Calculated properties

## sapphire (aluminum(III) oxide), pair made of a Ti atom occupying an Al lattice site and a Ge atom occupying an Al lattice site
HSE06 hybrid DFT results
remark: some electrons of Ge_Al–Ti_Al(-3) may be the host's own
transition level above valence band (-2/-3): 7.85 eV
transition level below conduction band (-2/-3): 0.26 eV
transition level above valence band (-3/-4): 7.89 eV
transition level below conduction band (-3/-4): 0.21 eV

## ZrCrP in Pnma
HSE06 hybrid DFT results
magnetic moment: 0.00 μB per atom

## Co3Sn2Se2 in R-3m
r2SCAN meta-GGA results
elastic constant (C11): 157 GPa
elastic constant (C12): 73.8 GPa
elastic constant (C13): 64.7 GPa
elastic constant (C33): 208 GPa
elastic constant (C44): 62.2 GPa
elastic constant (C14): -9.0 GPa

## Zr2AgAuZn2 in P-6m2
PET-MAD-S 1.6 (machine-learned potential) results
lowest optical phonon at the zone centre (negative if imaginary): 67.86 cm⁻¹

## LaRh6GeAs3 in P-6m2
r2SCAN meta-GGA results
interband ε2 (3 eV): 15
interband ε2 (5 eV): 8.9

## ordered CdS0.5Te0.5 in Pmn21, 1.5 GPa
DFT (PBEsol) results
lowest optical phonon at the zone centre (negative if imaginary): 28.03 cm⁻¹

## AuF3 in P6122
r²SCAN and r²SCAN+rVV10 results
remark: has imaginary modes
electronic permittivity: 3.45
refractive index: 1.86
birefringence: 0.306
reflectance below the gap: 0.090
electronic polarisability: 6.36 Å³ per formula unit
highest polar longitudinal frequency: 643 cm-1

## ScZnGa in P-6m2
r2SCAN meta-GGA results
hydrostatic bulk modulus: 88.5 GPa